DFT results

r2SCAN+rVV10 predicts that Tl₂MnSiSe₄ (space group I4̄2m) has a unit-cell volume (16 atoms) of 414.8 Å³ and a volume per atom of 25.93 Å³.
HSE gives AcSiO2N (space group Cmc21) a cell volume V of 288.8 Å³, a number of atoms in the cell of 20 and a volume per atom of 14.44 Å³.
GGA-PBE predicts that Pt (space group Im-3m) has a unit cell volume of 31.53 Å³, a number of atoms in the cell of 2 and a volume per atom of 15.77 Å³.
HSE06+D3 predicts that GaSeI (space group C2/m) has a unit-cell volume (12 atoms) of 403.4 Å³ and a volume per atom of 33.62 Å³.